r2SCAN run on TiNi12 (space group I4/mmm, no. 139) finished: unit-cell volume = 291.7 Å³, number of atoms in the cell = 26
HSE06 run on TiNb2VN4 (space group Pmm2, no. 25) finished: unit cell volume = 77.37 Å³, number of formula units Z = 1
GAM run on Nb2VMn3 (space group P4/mmm) finished: cell volume = 81.07 Å³, number of atoms in the cell = 6, volume per atom = 13.51 Å³
r2SCAN run on SbAlTe3 (space group P-1, no. 2) finished: cell volume (10 atoms) = 370.9 Å³
r2SCANh run on NaCl-type TmAs finished: unit cell volume (Z = 4) = 186.7 Å³
rev-vdW-DF2 run on Ti2AuC (space group R3m, no. 160) finished: volume of the unit cell (hexagonal axes) = 165.6 Å³, number of formula units Z = 3
PBE run on SmFe6Ga6 (space group Immm, no. 71) finished: unit cell volume = 374.9 Å³, number of formula units Z = 2
r2SCAN run on In2Ga2TiN5 (space group R3m, no. 160) finished: cell volume V (hexagonal axes) = 397.3 Å³, number of formula units Z = 3
r2SCAN+rVV10 run on K3Cd2ZnSb3 (space group Cmcm, no. 63) finished: volume of the unit cell (36 atoms) = 1172 Å³, volume per atom = 32.56 Å³
r2SCAN+U run on K6Ni5Mn6O23 (space group P1, no. 1) finished: cell volume (40 atoms) = 511.6 Å³
PBEsol run on LiCa3 (space group Pm-3m, no. 221) finished: cell volume = 145.1 Å³, number of formula units Z = 1
PBEsol run on K4Pt2S2TeSe (space group Cm, no. 8) finished: unit cell volume = 528.1 Å³, number of formula units Z = 2
SevenNet-l3i5 (machine-learned potential) run on MoPt2 (space group Immm, no. 71) finished: conventional cell volume (6 atoms) = 92.85 Å³
PBEsol run on Pt7Al (space group Fm-3m) finished: volume of the conventional unit cell = 474.5 Å³, number of atoms in the cell = 32
r2SCAN run on SnS3 (space group P4/nmm, no. 129) finished: unit cell volume = 175.8 Å³, number of formula units Z = 2
r2SCAN+D3(BJ) run on Nb5O2 (space group I4/mmm) finished: volume of the unit cell (14 atoms) = 193.7 Å³
rVV10 run on WSTe (space group R3m, no. 160) finished: volume of the unit cell (hexagonal axes) = 405.6 Å³, number of atoms in the cell = 18
r2SCAN run on GeSb2Se2Te2 (space group Imm2, no. 44) finished: volume of the conventional unit cell = 424.4 Å³, number of formula units Z = 2
r2SCAN run on Ca2Cu2ZnSi3 (space group Amm2, no. 38) finished: unit cell volume (16 atoms) = 285.9 Å³
LDA run on Fe3GaZn2 (space group P4/mmm, no. 123) (remark: doubtful: it relaxed to a cell whose proportions differ from the given one's by over 8%) finished: volume of the conventional unit cell = 67.76 Å³, number of formula units Z = 1
rVV10 run on SnPt2S6 (space group C2/m, no. 12) finished: unit cell volume = 382.6 Å³, number of formula units Z = 2, volume per atom = 21.25 Å³
PBE run on PaUW2B6 (space group P-6m2, no. 187) finished: cell volume V (10 atoms) = 119.9 Å³
PET-MAD-S 1.6 (machine-learned potential) run on AlIn7 (space group P-6m2, no. 187) finished: unit cell volume = 199.0 Å³, number of formula units Z = 1
GFN1-xTB (tight binding) run on AlB3N3As (space group R3m) finished: cell volume (hexagonal axes, 24 atoms) = 219.1 Å³
r2SCAN run on Co4Pd3 (space group I4/mmm, no. 139) finished: unit cell volume (14 atoms) = 177.5 Å³
PET-OMAD-S (machine-learned potential) run on Hg4SSe2Te (space group P3m1, no. 156) finished: conventional cell volume = 234.5 Å³, number of atoms in the cell = 8, volume per atom = 29.31 Å³
PET-MAD-S 1.6 (machine-learned potential) run on β-SnTe finished: cell volume = 260.7 Å³, number of atoms in the cell = 8, volume per atom = 32.59 Å³
PBEsol run on thortveitite-type Cu2As2O7 finished: volume of the conventional unit cell = 273.9 Å³, number of formula units Z = 2
MACE-MPA-0 (machine-learned potential) run on Mn2CoCuGe2 (space group P-6m2, no. 187) finished: unit cell volume (Z = 1) = 79.26 Å³
PBEsol run on CaBaHfZrO6 (space group Pm, no. 6) finished: conventional cell volume = 139.0 Å³, number of atoms in the cell = 10
r2SCAN run on Fr8Hg2AsP3 (space group Pm, no. 6) finished: conventional cell volume = 674.0 Å³, number of atoms in the cell = 14
r2SCAN run on NiCu8 (space group I4/mmm, no. 139) finished: cell volume = 203.9 Å³, number of formula units Z = 2